crystal	symmetry	system	method	remark	result
NiHfP2	P4/nmm, #129	neutral interstitial P, 32-atom supercell	DFT-HSE06	doubtful: the average over energy may be far from the value at the Fermi level itself, and can even change the other way	density of states N(E) averaged over approximately EF ± 0.4 eV 0.254 states/eV per atom
Cs2NiRhS4	P2/c, #13	2/2 superlattice	DFT-PBEsol	-	density of states N(E) averaged over approximately EF ± 0.4 eV 0.410 states/eV per atom; DOS spin polarization near EF 41.56 %; highest spin magnetic moment among all atomic sites 0.590 Bohr magnetons
LaNiGe	P4/nmm, #129	neutral interstitial La, 24-atom supercell	DFT (LDA)	-	density of states N(E) averaged over approximately EF ± 0.4 eV 0.773 states/eV per atom
Ru2RhPt	P4mm, #99	neutral Ru monovacancy (next to 4 Rh and 8 Ru), 32-atom supercell	SG4	-	density of states N(E) averaged over approximately EF ± 0.4 eV 1.186 states/eV per atom
CoPt4Fe3	I4/mmm, #139	-	rev-vdW-DF2	not the ground state; doubtful: the run may have ended in a false, metastable or unconverged electronic or spin state	density of states N(E) averaged over approximately EF ± 0.4 eV 1.416 states/eV per atom; DOS spin polarization near EF -11.72 %; highest spin magnetic moment among all atomic sites 2.791 Bohr magnetons
BaMgAu2Zn	C2, #5	-	DFT-PBEsol	-	density of states N(E) averaged over approximately EF ± 0.4 eV 0.469 states/eV per atom; E − E(I-4m2 ordering) 6.096 meV atom⁻¹
Nb4N5	I4/m	B substituting for N (4-fold site), 1 in 20	DFT-HSE06	-	density of states N(E) averaged over approximately EF ± 0.4 eV 0.148 states/eV per atom
TaPdTe5	Cmcm	-	r2SCAN+D3(BJ)	-	density of states N(E) averaged over approximately EF ± 0.4 eV 0.300 states/eV per atom
InAu2Sb	P4/mmm, #123	substitutional Ge on the Sb site, 1-in-8 replacement	DFT-HSE06	-	density of states N(E) averaged over approximately EF ± 0.4 eV 0.368 states/eV per atom
TaMo2WSe8	Pmm2	-	GFN1-xTB (tight binding)	-	density of states N(E) averaged over approximately EF ± 0.4 eV 0.391 states/eV per atom; G_VRH 28.50 GPa; modulus of elasticity (Hill average) 72.03 GPa; highest Γ-point phonon frequency of the simulation cell 297.8 cm^-1; mixing energy relative to TaW3Se8 and TaMo3Se8 in the Pmm2 structure -13.54 meV atom⁻¹; Poisson's ratio (Hill) 0.264
Cu2SnSeTe2	Cmc21	-	DFT-r2SCAN	-	density of states N(E) averaged over approximately EF ± 0.4 eV 0.249 states/eV per atom
La2Zn2In3	P21/m	Au substituting for Zn, 1 in 8	DFT-PBEsol	-	density of states N(E) averaged over approximately EF ± 0.4 eV 0.562 states/eV per atom